[r2SCAN meta-GGA] monoclinic Sc3MgHf intermetallic (#11): mean net atomic charge of Sc from Bader analysis = 0.58 e, mean net atomic charge of Mg from Bader analysis = 0.72 e, mean net atomic charge of Hf from Bader analysis = -2.47 e
[HSE06 hybrid DFT] monoclinic strontium bismuth fluoride (SrBiF5) (#15): theoretical band-gap energy = 6.0 eV
[r2SCAN meta-GGA] LaPt2Al5 (Immm): reflectance at a wavelength of 450 nm = 56 %, reflectance at a wavelength of 550 nm = 57 %, reflectance at a wavelength of 633 nm = 54 %, reflectance at a wavelength of 650 nm = 53 %
[r²SCAN+rVV10] WSi2N4 monolayer/Au(100): ideal work of separation (unrelaxed) = 0.487 J m-2, interlayer spacing at the contact = 3.11 angstrom, WF of the contact = 5.14 eV, vacuum-level shift ΔE_vac upon sheet adsorption = -0.786 eV
[r²SCAN+rVV10] tetragonal MgNa2SiSe4 (#82): effective mass of conduction electrons within the a–b plane = 0.26 m_0, electron effective mass along the c axis = 0.28 m_0
[r²SCAN with HSE06 band edges] orthorhombic YBO2Se (#36), point defect Si_{B}: number of unpaired electrons (q = +1) = 0.00, number of unpaired electrons (q = 0) = 1, number of unpaired electrons (q = -1) = 0.00
[TPSS] rhombohedral Mg2RuGa3 intermetallic (#166), point defect Ga_{Ru}^{0}, 24-atom cell, μ_i = μ_i(pure element) (remark: doubtful: it includes the strain energy of another functional's geometry): formation enthalpy = 1.9 eV
[r²SCAN shifted to the HSE06 gap] monoclinic silver copper fluoride (Ag2CuF4) (#12): static refractive index n(0) = 1.86, clamped-ion dielectric permittivity ε(∞) = 3.45, n(589 nm) = 1.93, birefringence in the long-wavelength limit = 0.153, Δn(589 nm) = 0.223, direct optical absorption onset E_onset at 1 μm⁻¹ = 2.94 eV
[r2SCAN meta-GGA] monoclinic calcium niobium fluoride (CaNbF7) (#11), at 300 kelvin: median mean free path of heat-carrying phonons = 1.8 nm, median velocity of the phonons responsible for heat conduction = 2.3 km/s, median relaxation time τ of the heat carriers = 0.89 ps
[DFT (PBEsol)] tetragonal Ir2CoPt intermetallic (#99), (110) facet, slab thickness = 5.7 Å: vacuum work function = 5.4 eV
[r2SCAN meta-GGA] orthorhombic strontium rhodium germanide (SrRhGe2) (#63): L* value = 75, CIE 1976 a* coordinate = 3, CIELAB yellow-blue coordinate b* = 10, CIE 1976 a,b chroma = 10
[r2SCAN meta-GGA] monoclinic Ba2GeBi2 (#12), point defect Ca_{Ba} (10-fold site), on 1 of 12 sublattice sites: theoretical electronic gap between occupied and empty levels = 0.000 eV
[HSE06 hybrid DFT] tetragonal ZnInGa intermetallic (#129): theoretical band-gap energy = 0.0 eV
[GFN1-xTB (tight binding)] trigonal Al6P5As (#156), pressure: 1 GPa: cell volume per atom = 21 Å³/atom
[DFT (PBEsol)] ZrAgGe2 (P4/nmm): density ρ = 8.151 g cm⁻³, average nearest-neighbor distance = 2.744 angstrom, lattice parameter a = 3.851 angstrom, c lattice constant = 9.462 angstrom, mean bond length between the Ag site and its 8 nearest neighbours = 2.726 angstrom
[r2SCAN meta-GGA] monoclinic rubidium barium iodide (RbBa2I5) (#14): density ρ = 4.52 g cm⁻³, energy relative to competing phases = -14 meV per atom, atomization energy per atom = 3.40 eV per atom
[r2SCAN meta-GGA] orthorhombic PtAuZn2 intermetallic (#47): hyperbolic bandwidth = 0.00 eV, average interband ε₂ between 800 and 2500 nm = 22
[r²SCAN+rVV10] monoclinic C6H10N8O12Sr (#15): conduction-band effective mass at 2° from the a axis = 6.4 m_0, b-axis electron effective mass = 20 m_0
[r²SCAN+rVV10] tetragonal Ga2CuAsTe2(116) surface (#119), outermost layer Ga2CuAsTe2, subsurface Ga2CuAsTe2: surface energy = 0.6 J m-2
[HSE06 hybrid DFT] monoclinic SmKP2S6 (#4) (remark: 4f levels left out): theoretical band-gap energy = 3.6 eV
[r²SCAN+rVV10] rhombohedral bismuth manganese selenide (Bi3MnSe6) (#146): maximum ρλ over the transport axes = 77.7 ×10⁻¹⁶ Ω m², spin polarization of the current = 100 %
[r2SCAN meta-GGA] CaAuAl4 (Cmcm): V_zz at the Ca nucleus = 2.23 ×10²¹ V/m², EFG asymmetry parameter η at the Ca site = 0.20, magnitude of the Ca quadrupole coupling constant = 2.20 MHz, frequency of the uppermost Ca NQR line = 0.470 MHz
[r²SCAN+rVV10 shifted to the HSE06 gap] monoclinic cesium mercury bromide (Cs6HgBr5) (#12): real part of the refractive index at 589 nm with the electric field 35° off the a axis = 1.62, refractive index at 589 nm for light polarized along b = 1.76, 589 nm refractive index for polarization 17° off the c-axis = 1.78
[r2SCAN meta-GGA] monoclinic lithium barium neptunium oxide (LiBa2NpO6) (#12): mean net atomic charge of Li from Bader analysis = 0.91 e, mean net atomic charge of Ba from Bader analysis = 1.62 e, mean net atomic charge of Np from Bader analysis = 2.82 e, mean net atomic charge of O from Bader analysis = -1.16 e
[r²SCAN+rVV10] Bi2Al4O9(100) (Pbam) on top of LiAlGe(110) (F-43m): ideal work of separation = 1.16 J m-2, minimum distance across the interface d_min = 1.76 angstrom, interface dipole potential = -0.630 eV
[r2SCAN meta-GGA] orthorhombic Zr6Zn5Al intermetallic (#71): theoretical band-gap energy = 0.0 eV
[DFT (PBEsol)] CdCl2-type nickelous chloride, at the r2SCAN+U+rVV10 geometry (remark: on the structure from r²SCAN+U+rVV10, of the electrons alone, at long wavelengths): index of refraction = 2.38, Δn = 0.463
[r2SCAN meta-GGA] Dy2Zn(SO4)2(TeO3)2 (P-1): S–O nearest-neighbor distance = 1.47 angstrom, Te–O nearest-neighbor distance = 1.88 angstrom, Zn–O nearest-neighbor distance = 2.02 angstrom, Dy–O nearest-neighbor distance = 2.25 angstrom
[r²SCAN+rVV10] rocksalt yttrium monobismuthide: density ρ = 7.94 g cm⁻³, energy relative to competing phases = -265 meV per atom, atomization energy per atom = 4.59 eV per atom, N(E_F) = 0.11 per eV per atom
[r²SCAN+rVV10 shifted to the HSE06 gap] orthorhombic C3H6AgClN4 (#62): static refractive index n(0) = 1.77, clamped-ion dielectric permittivity ε(∞) = 3.15, n(589 nm) = 1.81, birefringence in the long-wavelength limit = 0.201, Δn(589 nm) = 0.212, Abbe number V_d = 32
[DFT (PBEsol)] rhombohedral tantalum carbide (Ta3C2) (#167), (10-11) facet, slab thickness = 6.7 Å: surface energy = 3.7 J m-2
[SG4] cubic yttrium indium oxide (Y3InO) (#221): cell volume per atom = 21 Å³/atom